Calculated properties

| compound | space group | case | functional | result |
|---|---|---|---|---|
| tetragonal Ga₂Se₄Te | #87 | (101) slab, Se-terminated, with Ga beneath | r²SCAN+rVV10 | change in distance of the outermost Se atoms from the slab midplane on relaxation 0.24 Å |
| MoZn7 | Fm-3m | (100) surface, ending in half a plane of Zn over MoZn3 | DFT-r2SCAN | change in distance of the outermost Zn atoms from the slab midplane on relaxation -0.33 Å |
| tetragonal AsNiRh | #129 | (100) slab, AsNiRh-terminated, with AsNiRh beneath | DFT-r2SCAN | change in distance of the outermost Ni atoms from the slab midplane on relaxation -0.05 Å; change in distance of the outermost Rh atoms from the slab midplane on relaxation -0.28 Å; change in distance of the outermost As atoms from the slab midplane on relaxation 0.03 Å |
| monoclinic O₈Ta₂Zn₃ | #15 | (001) slab, terminated by a half-occupied layer of Zn, with O, O, Ta, 2 O, Zn, 2 O, Ta, O, O, 2 Zn and O beneath | DFT-r2SCAN | change in distance of the outermost Zn atoms from the slab midplane on relaxation -0.82 Å |
| tetragonal Ge₂Ir₂La | #129 | (101) slab, terminated by a half-occupied layer of La, with IrGe beneath | DFT-r2SCAN | change in distance of the outermost La atoms from the slab midplane on relaxation -0.29 Å |
| monoclinic C₃N₂Zr₆ | #12 | (101̄) slab, Zr-terminated, with Zr₄C₃N₂ beneath | DFT-r2SCAN | change in distance of the outermost Zr atoms from the slab midplane on relaxation -0.12 Å |
| orthorhombic AuCaMg | #62 | (101) slab, CaAu-terminated, with Ca beneath | DFT-r2SCAN | change in distance of the outermost Ca atoms from the slab midplane on relaxation -0.01 Å; change in distance of the outermost Au atoms from the slab midplane on relaxation -0.27 Å |
| orthorhombic BaNb₂O₆ | #20 | (010) slab, terminated by 4 O, with 2 O beneath | DFT-r2SCAN | change in distance of the outermost O atoms from the slab midplane on relaxation 0.22 Å |
| YTa6C3S6 | C2/m | (010) surface, ending in Ta2CS2 over YTa2CS2 | DFT-r2SCAN | change in distance of the outermost C atoms from the slab midplane on relaxation -0.05 Å; change in distance of the outermost Ta atoms from the slab midplane on relaxation -0.28 Å; change in distance of the outermost S atoms from the slab midplane on relaxation 0.23 Å |
| α-B₃LaO₆ | - | (101̄) slab, terminated by 2 O, with B beneath | DFT-r2SCAN | change in distance of the outermost O atoms from the slab midplane on relaxation -0.11 Å |
| AgCdGaTe3 | Cm | (010) surface, ending in AgCdGaTe3 over AgCdGaTe3 | r²SCAN+rVV10 | change in distance of the outermost Ga atoms from the slab midplane on relaxation -0.62 Å; change in distance of the outermost Cd atoms from the slab midplane on relaxation -0.62 Å; change in distance of the outermost Ag atoms from the slab midplane on relaxation -0.65 Å |
| tetragonal BrCsF | #139 | (101) slab, Cs-terminated, with F beneath | r²SCAN+rVV10 | change in distance of the outermost Cs atoms from the slab midplane on relaxation -0.23 Å |
| rhombohedral CNi₃ | #167 | (101̄0) slab, CNi3-terminated, with CNi3 beneath | DFT-r2SCAN | change in distance of the outermost Ni atoms from the slab midplane on relaxation -0.15 Å; change in distance of the outermost C atoms from the slab midplane on relaxation -0.04 Å |
| tetragonal La₁₀S₁₉ | #86 | (101) slab, terminated by a half-occupied layer of S, with LaS beneath | DFT-r2SCAN | change in distance of the outermost S atoms from the slab midplane on relaxation -0.04 Å |
| monoclinic MgSeO₃·2H₂O | #14 | (011) slab, terminated by OH (out of O₂H), with 2 H, O (out of O₂H) and O beneath | DFT-r2SCAN | change in distance of the outermost H atoms from the slab midplane on relaxation -0.05 Å; change in distance of the outermost O atoms from the slab midplane on relaxation -0.31 Å |
| orthorhombic Fe₂Mg₃O₇ | #36 | (110) slab, O-terminated, with Mg and O beneath | r²SCAN+U | change in distance of the outermost O atoms from the slab midplane on relaxation -0.39 Å |
| monazite-type O₄PY | - | (001) slab, O-terminated, with 2 O beneath | DFT-r2SCAN | change in distance of the outermost O atoms from the slab midplane on relaxation -0.01 Å |
| parakeldyshite (Na₂O₇Si₂Zr) | - | (001) slab, NaO-terminated, with SiO beneath | DFT-r2SCAN | change in distance of the outermost O atoms from the slab midplane on relaxation 0.06 Å; change in distance of the outermost Na atoms from the slab midplane on relaxation -0.21 Å |
| monoclinic Se₈Ta₅ | #12 | (201̄) slab, terminated by a half-occupied layer of Ta, with Se beneath | DFT-r2SCAN | change in distance of the outermost Ta atoms from the slab midplane on relaxation -0.69 Å |
| YMg5Rh6 | Cmmm | (100) surface, ending in YMg5Rh6 over YMg5Rh6 | DFT-r2SCAN | change in distance of the outermost Y atoms from the slab midplane on relaxation 0.24 Å; change in distance of the outermost Mg atoms from the slab midplane on relaxation 0.02 Å |
| tetragonal Cd₈Ge₄Sr₃ | #139 | (101) slab, terminated by a half-occupied layer of Sr, with Cd and Cd beneath | DFT-r2SCAN | change in distance of the outermost Sr atoms from the slab midplane on relaxation -0.39 Å |
| BiInS3 | Pnma | (102) surface, ending in S over Bi | r²SCAN+rVV10 | change in distance of the outermost S atoms from the slab midplane on relaxation -0.03 Å |
| monoclinic Sb₃Se₄ | #12 | (201̄) slab, Se-terminated, with Sb, Se and Sb beneath | r²SCAN+rVV10 | change in distance of the outermost Se atoms from the slab midplane on relaxation -0.89 Å |
| Sr8PtSi2O14 | C2 | (100) surface, ending in O over O and Sr | DFT-r2SCAN | change in distance of the outermost O atoms from the slab midplane on relaxation -0.34 Å |
| trigonal Hg₂S₃Zn | #156 | (112̄0) slab, Hg2S3Zn-terminated, with Hg2S3Zn beneath | DFT-r2SCAN | change in distance of the outermost Hg atoms from the slab midplane on relaxation -0.35 Å; change in distance of the outermost Zn atoms from the slab midplane on relaxation -0.73 Å |
| orthorhombic Ir₄Mn₃Ni | #47 | (112) slab, Ir4Mn3Ni-terminated, with Ir4Mn3Ni beneath | DFT-r2SCAN | change in distance of the outermost Ir atoms from the slab midplane on relaxation -0.07 Å; change in distance of the outermost Mn atoms from the slab midplane on relaxation 0.07 Å; change in distance of the outermost Ni atoms from the slab midplane on relaxation -0.07 Å |
| monoclinic S₆SnTe₂ | #12 | (201̄) slab, terminated by 2 S, with S beneath | r²SCAN+rVV10 | change in distance of the outermost S atoms from the slab midplane on relaxation 0.02 Å |
| ZrRh4Zn2Ga | P4/mmm | (001) surface, ending in half a plane of ZnGa over 2 Rh | DFT-r2SCAN | change in distance of the outermost Zn atoms from the slab midplane on relaxation -0.07 Å; change in distance of the outermost Ga atoms from the slab midplane on relaxation -0.42 Å |
| monoclinic LiMn₂O₄ | #12 | (110) slab, terminated by a half-occupied layer of Mn, with Li beneath | r²SCAN+U | change in distance of the outermost Mn atoms from the slab midplane on relaxation -0.04 Å |
| trigonal Ni₂Te | #164 | (0001) slab, Te-terminated, with Ni beneath | r²SCAN+rVV10 | change in distance of the outermost Te atoms from the slab midplane on relaxation 0.01 Å |
| monoclinic Ga₄GeS₇ | #7 | (010) slab, GaS-terminated, with Ge beneath | DFT-r2SCAN | change in distance of the outermost Ga atoms from the slab midplane on relaxation -1.92 Å; change in distance of the outermost S atoms from the slab midplane on relaxation -0.09 Å |
| InS | Pnnm | (110) surface, ending in S over S and In | DFT-r2SCAN | change in distance of the outermost S atoms from the slab midplane on relaxation -0.92 Å |